- CaPb₂RuO₆ [R3̄]: DFT (r2SCAN) volume 14 Å³ per atom